DFT results

| Crystal | Symmetry | Theory | Remark | Result |
|---|---|---|---|---|
| FeNiPdPt | No. 131 | r2SCAN | - | magnetic moment 5.05 μB per formula unit |
| ZrMnGaC | P-6m2 | TASK | another spin order may be lower | net moment 2.55 μB/formula unit |
| CrV3N4 | No. 187 | PBE | - | magnetic moment per formula unit 0.00 μB |
| Mg13BeSn13SiP28 | No. 5 | r2SCANh | - | magnetic moment per formula unit 0.00 μB |
| Fe2PtAl3 | No. 123 | LDA | - | total spin moment per formula unit 0.46 μB |
| NbCoNiAl | No. 216 | MS-B86bl | doubtful; other calculations of this phase find no net moment | net moment 1.44 μB per formula unit |
| Zr6FeBi2 | P-62m | r2SCAN | - | magnetic moment 0.00 μB/formula unit |
| Na6Be3(BO3)4 | No. 161 | r2SCAN | - | total magnetic moment per formula unit 0.00 μB |
| GeAs | No. 194 | r2SCAN+rVV10 | - | total magnetic moment 0.00 μB per formula unit |
| NaNbS2 | No. 194 | r2SCAN+rVV10 | - | net magnetic moment 0.00 μB/formula unit |
| Zr2FeCo3 | No. 194 | r2SCAN | - | total magnetic moment 0.00 μB per formula unit |
| CrMnO4 | Cmmm | revPBE | other calculations of this phase find no net moment | magnetic moment 0.94 μB per formula unit |
| Cu2GaAlS4 | No. 82 | r2SCAN+rVV10 | - | net magnetic moment 0.00 μB/formula unit |
| Cu2CoNi | No. 10 | PBEsol | another spin order may be lower | net magnetic moment per formula unit 2.04 μB |
| Cs2RbIn6 | No. 123 | r2SCAN | - | net magnetic moment per formula unit 0.00 μB |
| AgAlSnS4 | No. 74 | r2SCAN | - | net magnetic moment 0.00 μB per formula unit |